DFT results

C$_{8}$H$_{16}$Cl$_{2}$N$_{4}$O$_{2}$ (P2$_{1}$) by r2SCAN+rVV10 -> per-atom electron population of the occupied N(2p) states 3.0, nitrogen 2p band centre (filled states only, valence band top at zero) -5.92 eV, per-atom electron population of the occupied Cl(3p) states 5.7, chlorine 3p band centre (filled states only, valence band top at zero) -0.51 eV
SrEuH2Br2 (P4mm) by r²SCAN -> in-plane (ab) electron effective mass 0.48 m₀, electron m* (∥ c) 1.1 m₀